{"formula": "B1 lanthanum arsenide", "xc": "r2SCAN+rVV10", "G [GPa]": 45, "elastic modulus [GPa]": 112}
{"formula": "ZnAs (010)/Ba3V2O8 (01-12) interface", "xc": "r2SCAN+rVV10", "work of separation W_sep [J/m²]": 0.76, "minimum distance across the interface d_min [Å]": 1.93, "potential step due to the interface dipole [eV]": 0.85}
{"formula": "PdRb2F5", "sg": "P4/mmm", "case": "ε_biax = +1.2% in the (100) plane", "xc": "MS0", "DOS within ~0.2 eV of EF [states/eV per atom]": 0.069}
{"formula": "a-Ta0.7Ho0.3O2.2 on a GaN substrate", "xc": "r2SCAN", "remark": "a learned potential made the glass", "ρ (insulator) [g/cm^3]": 7.581, "gate dielectric optical permittivity ε_opt": 3.875}
{"formula": "BaMgPF", "sg": "P4/nmm", "case": "electrons", "xc": "HSE06+SOC", "peak τ-scaled power factor σS²/τ at 900 K under the constraint abs(S) ≥ 100 μV K⁻¹ [×10¹⁰ W/(m K² s)]": 16}
{"formula": "C14H22O8P2S2", "sg": "P-1", "xc": "r2SCAN+rVV10 shifted to the HSE06 gap", "index of refraction at 589 nm along a principal axis tilted 50° from b": 1.62, "principal index of refraction at λ = 589 nm with vibration direction 36° from c": 1.81, "refractive index n at 45° from [100] (λ = 589 nm)": 1.92}
{"formula": "RaSiF6", "sg": "F-43m", "case": "(210) surface", "xc": "r2SCAN", "surface energy per unit area [J/m²]": 0.4}
{"formula": "PaS3", "sg": "P21/m", "xc": "r2SCAN+rVV10", "ratio of bulk modulus to shear modulus": 1.89, "speed of sound (longitudinal) [km s⁻¹]": 3.44, "transverse sound velocity [km s⁻¹]": 1.92, "average sound velocity [km s⁻¹]": 2.13, "Debye temperature [K]": 224, "minimum phonon thermal conductivity [W/mK]": 0.50}
{"formula": "LiSr2LaSe4", "sg": "P2/m", "xc": "PBEsol", "static εr": 25}
{"formula": "MgNi2TeO6", "sg": "P21/c", "xc": "r2SCAN+U and HSE06", "static εr": 16}
{"formula": "Fe2SbAs3", "sg": "Pm", "xc": "r2SCAN", "net spin magnetisation including spin-orbit coupling [μB per formula unit]": 0.93}
{"formula": "Ag3Ca2Sr", "sg": "P4/mmm", "xc": "r2SCAN", "imaginary part of the interband dielectric function at 3 eV": 4.6, "imaginary part of the interband dielectric function at 5 eV": 2.9}